| Crystal | Space group | Case | Theory | Result |
|---|---|---|---|---|
| WMoTe3Se | P-6m2 | at 300 K | r2SCAN+rVV10 | lattice thermal conductivity 21 W/(m K); isotopically pure lattice thermal conductivity 22 W/(m K); lattice thermal conductivity in 100 nm grains 9.6 W/(m K); lattice thermal diffusivity 13 mm²/s; isochoric heat capacity 1.61 MJ/(m³ K); heat capacity weighted anharmonic linewidth percent of frequency 0.34 |
| YHSe | P-6m2 | at a temperature of 300 K | r²SCAN | lattice thermal conductivity 27 W/(m K); isotopically pure lattice thermal conductivity 33 W/(m K); lattice thermal conductivity in 100 nm grains 16 W/(m K); lattice thermal diffusivity 15 mm²/s; isochoric heat capacity 1.75 MJ/(m³ K); heat capacity weighted anharmonic linewidth percent of frequency 0.24 |
| ZnInGaS4 | I-4 | at 300 K | r²SCAN | lattice thermal conductivity (a) 9.3 W/(m K); lattice thermal conductivity (b) 9.3 W/(m K); lattice thermal conductivity (c) 12 W/(m K) |
| Ca2MnAs2 | Cmc2_1 | at a temperature of 300 K | r²SCAN | lattice thermal conductivity 3.0 W/(m K); isotopically pure lattice thermal conductivity 3.0 W/(m K); lattice thermal conductivity in 100 nm grains 2.2 W/(m K); lattice thermal diffusivity 1.9 mm²/s; isochoric heat capacity 1.61 MJ/(m³ K); heat capacity weighted anharmonic linewidth percent of frequency 1.3 |
| SnSe3 | P2_1/m | at a temperature of 300 K | r2SCAN+rVV10 | lattice thermal conductivity 0.95 W/(m K); isotopically pure lattice thermal conductivity 0.95 W/(m K); lattice thermal conductivity in 100 nm grains 0.83 W/(m K); lattice thermal diffusivity 0.64 mm²/s; isochoric heat capacity 1.47 MJ/(m³ K); heat capacity weighted anharmonic linewidth percent of frequency 4.2 |
| CaRuO4 | P-1 | at a temperature of 600 K | r²SCAN | lattice thermal conductivity 1.8 W/(m K); isotopically pure lattice thermal conductivity 1.8 W/(m K); lattice thermal conductivity in 100 nm grains 1.7 W/(m K); lattice thermal diffusivity 0.60 mm²/s; isochoric heat capacity 2.99 MJ/(m³ K); heat capacity weighted anharmonic linewidth percent of frequency 6.2 |
| MgAl2S4 | R-3m | at a temperature of 600 K | r2SCAN+rVV10 | lattice thermal conductivity 8.1 W/(m K); isotopically pure lattice thermal conductivity 8.1 W/(m K); lattice thermal conductivity in 100 nm grains 5.9 W/(m K); lattice thermal diffusivity 4.2 mm²/s; isochoric heat capacity 1.93 MJ/(m³ K); heat capacity weighted anharmonic linewidth percent of frequency 2.4 |
| CsDyZnTe3 | Cmcm | at 300 K | r2SCAN+rVV10 | lattice thermal conductivity 1.1 W/(m K); isotopically pure lattice thermal conductivity 1.1 W/(m K); lattice thermal conductivity in 100 nm grains 0.92 W/(m K); lattice thermal diffusivity 1.0 mm²/s; isochoric heat capacity 1.14 MJ/(m³ K); heat capacity weighted anharmonic linewidth percent of frequency 2.2 |